First-principles data

[r2SCAN+rVV10] Ta2PdTe5 in Cmcm: total solar absorptance of an opaque surface = 59 %, light transmittance τv of a 10 nm layer = 33 %, width of the hyperbolic region = 0.00 eV, ⟨ε2^inter⟩ (800–2500 nm) = 14
[r²SCAN] orthorhombic Ag5PTe2S4 in Amm2: total solar absorptance of an opaque surface = 68 %, light transmittance τv of a 10 nm layer = 56 %, width of the hyperbolic region = 0.54 eV, ⟨ε2^inter⟩ (800–2500 nm) = 3.2
[r2SCAN+rVV10] monoclinic barium calcium antimonide (Ba3Ca2Sb4) in C2/m: total solar absorptance of an opaque surface = 67 %, light transmittance τv of a 10 nm layer = 37 %, width of the hyperbolic region = 0.00 eV, ⟨ε2^inter⟩ (800–2500 nm) = 1.0
[r2SCAN+rVV10] monoclinic strontium gold arsenide (Sr2AuAs2) in C2/m: total solar absorptance of an opaque surface = 62 %, light transmittance τv of a 10 nm layer = 33 %, width of the hyperbolic region = 0.00 eV, ⟨ε2^inter⟩ (800–2500 nm) = 4.5
[r2SCAN+rVV10] Ca4SnBi2 in C2/m: total solar absorptance of an opaque surface = 53 %, light transmittance τv of a 10 nm layer = 35 %, width of the hyperbolic region = 1.15 eV, ⟨ε2^inter⟩ (800–2500 nm) = 25
[r²SCAN] Ba3CaTe2O9 in P-3m1: total solar absorptance of an opaque surface = 78 %, light transmittance τv of a 10 nm layer = 91 %, width of the hyperbolic region = 0.00 eV, ⟨ε2^inter⟩ (800–2500 nm) = 6.7
[r²SCAN] orthorhombic yttrium palladium phosphide (YPdP) in Pnma: total solar absorptance of an opaque surface = 56 %, light transmittance τv of a 10 nm layer = 25 %, width of the hyperbolic region = 0.00 eV, ⟨ε2^inter⟩ (800–2500 nm) = 10
[r²SCAN] orthorhombic copper gallium titanium selenide (CuGaTiSe3) in Cmcm: total solar absorptance of an opaque surface = 56 %, light transmittance τv of a 10 nm layer = 34 %, width of the hyperbolic region = 0.00 eV, ⟨ε2^inter⟩ (800–2500 nm) = 15
[r2SCAN+rVV10] monoclinic barium indium antimonide (Ba3In2Sb4) in C2/m: total solar absorptance of an opaque surface = 59 %, light transmittance τv of a 10 nm layer = 27 %, width of the hyperbolic region = 0.00 eV, ⟨ε2^inter⟩ (800–2500 nm) = 4.2